Computed values

With r²SCAN+rVV10, we obtain for CsBiSe2 (space group R-3m) a unit cell volume (hexagonal axes, Z = 3) of 402.4 Å³ and a volume per atom of 33.53 Å³.
Calculations on MoCl3 (space group R-3c, rhombohedral) with hybrid DFT (HSE06) (remark: not the ground state) yield a unit cell volume (hexagonal axes) of 550.5 Å³ and a number of formula units Z of 6.
Calculations on Mg15CrSi8O32 (space group C2/m, monoclinic) with r²SCAN0 yield a unit-cell volume of 1036 Å³ and a number of formula units Z of 2.
With DFT (r2SCAN), we obtain for SrCrN3 (space group P2_1/m, monoclinic) a unit cell volume of 137.2 Å³, a number of formula units Z of 2 and a volume per atom of 13.72 Å³.
Calculations on K2YBiS4 (space group P2/m, monoclinic) with HISS+SOC yield a cell volume V of 211.1 Å³ and a number of formula units Z of 1.
Calculations on Y2CuAgSn2 (space group Pm, monoclinic) with DFT (r2SCAN) yield a unit cell volume (Z = 4) of 571.0 Å³.
With PET-OMat-S (machine-learned potential), we obtain for Li2AuGe (space group F-43m, cubic) a volume of the conventional unit cell of 244.4 Å³, a number of atoms in the cell of 16 and a volume per atom of 15.27 Å³.
With rev-vdW-DF2, we obtain for OF2 (space group P4_2/mnm, tetragonal) a volume of the unit cell (Z = 2) of 78.30 Å³.
With r²SCAN+rVV10, we obtain for KCuHfTeSe2 (space group Cmcm) a cell volume of 622.1 Å³ and a number of atoms in the cell of 24.
Calculations on BaNiRhGe2 (space group I-4m2, tetragonal) with SevenNet-l3i5 (machine-learned potential) (remark: doubtful: it relaxed to a cell whose proportions differ from the given one's by over 8%) yield a unit-cell volume (Z = 2) of 213.9 Å³.
With DFT (PBE), we obtain for GeSi2O6 (space group C2/c, monoclinic) a unit-cell volume of 406.0 Å³ and a number of formula units Z of 4.
Calculations on BaCa (space group P4/mmm) with DFT (r2SCAN) yield a unit-cell volume of 109.0 Å³ and a number of formula units Z of 1.
Calculations on Rb2CaH2Cl2 (space group I4/mmm) with r²SCAN+rVV10 yield a volume of the conventional unit cell of 348.3 Å³, a number of formula units Z of 2 and a volume per atom of 24.88 Å³.
With PET-OMat-S (machine-learned potential), we obtain for Ta3V3N4 (space group P4mm, tetragonal) a unit cell volume of 111.4 Å³ and a number of atoms in the cell of 10.
With TPSSh, we obtain for Ba2RuH6 (space group Fm-3m, cubic) a volume of the unit cell (36 atoms) of 507.9 Å³.
With SevenNet-l3i5 (machine-learned potential), we obtain for H3Cu2O3Br (space group R-3m, rhombohedral) a cell volume (hexagonal axes) of 617.7 Å³ and a number of formula units Z of 6.
Calculations on Ca5Ag (space group P4/mmm) with PET-OMAD-S (machine-learned potential) yield a unit cell volume (Z = 1) of 209.6 Å³ and a volume per atom of 34.94 Å³.
With MS1, we obtain for Ba3In2O6 (space group I4/mmm, tetragonal) a unit cell volume (Z = 2) of 387.7 Å³ and a volume per atom of 17.62 Å³.
Calculations on CsRbZnS (space group F-43m) with WC yield a unit cell volume (Z = 4) of 491.1 Å³ and a volume per atom of 30.69 Å³.
With DFT (r2SCAN), we obtain for Zr7Ta3N5 (space group P4mm, tetragonal) a volume of the conventional unit cell of 222.4 Å³, a number of atoms in the cell of 15 and a volume per atom of 14.83 Å³.
With r²SCAN+rVV10, we obtain for Sb2TeSe2 (space group Pnma) a cell volume V (Z = 4) of 588.4 Å³.
With hybrid DFT (HSE06), we obtain for LuPt3Ge (space group P4mm) a cell volume V of 92.30 Å³, a number of formula units Z of 1 and a volume per atom of 18.46 Å³.
Calculations on Sc3Ga3Si (space group Imm2, orthorhombic) with DFT (r2SCAN) yield a cell volume (Z = 2) of 264.7 Å³.
Calculations on Cs4Na2AsP (space group P-6m2, hexagonal) with hybrid DFT (HSE06) (remark: doubtful: it relaxed to a cell whose proportions differ from the given one's by over 8%) yield a conventional cell volume (8 atoms) of 340.1 Å³ and a volume per atom of 42.52 Å³.
Calculations on SbN (space group P2_13, cubic) with r²SCAN+D4 yield a volume of the conventional unit cell (8 atoms) of 139.3 Å³.
With MACE-MPA-0 (machine-learned potential), we obtain for Zr4FeNi (space group I422, tetragonal) a conventional cell volume (Z = 2) of 223.7 Å³.
Calculations on ordered Cs0.25Na0.75 (space group P4/mmm, tetragonal) with DFT (PBEsol) yield a cell volume V (4 atoms) of 203.1 Å³.
With DFT (r2SCAN), we obtain for FeRuO4 (space group Cmmm, orthorhombic) a volume of the unit cell of 124.1 Å³, a number of formula units Z of 2 and a volume per atom of 10.34 Å³.
With DFT (PBE), we obtain for CaNi2Si2 (space group I4/mmm, tetragonal) a unit cell volume (Z = 2) of 154.5 Å³.
Calculations on MgHgZnTe3 (space group Imm2, orthorhombic) with DFT (r2SCAN) yield a unit-cell volume (12 atoms) of 390.2 Å³.
Calculations on WPt (space group Pmma, orthorhombic) with DFT (PBEsol) yield a volume of the conventional unit cell (4 atoms) of 60.19 Å³.
Calculations on rock-salt ScN (space group Fm-3m) with DFT (PBE) yield a unit-cell volume (Z = 4) of 92.22 Å³ and a volume per atom of 11.53 Å³.